Computed values

Q: What does DFT-r2SCAN give for orthorhombic yttrium orthoaluminate?
A: The unit-cell volume is 203.6 Å³, the number of atoms in the cell is 20 and the volume per atom is 10.18 Å³.

Q: What does MACE-MPA-0+D3(BJ) (machine-learned potential) give for holmium oxyfluoride (space group No. 166)?
A: The unit-cell volume (hexagonal axes) is 235.8 Å³, the number of atoms in the cell is 18 and the volume per atom is 13.10 Å³.

Task: estimate the r²SCAN+rVV10 result for Y2SiS (space group No. 166).
Answer: unit-cell volume (hexagonal axes) 277.8 Å³ and number of formula units Z 3

Q: What does r²SCAN+rVV10 give for RbCuCl4 (space group No. 15)?
A: The unit-cell volume is 613.2 Å³ and the number of formula units Z is 4.